r2SCAN gives intermetallic La2Y2Hf3 in Amm2, No. 38 a volume of the conventional unit cell of 802.4 Å³ and a number of formula units Z of 4.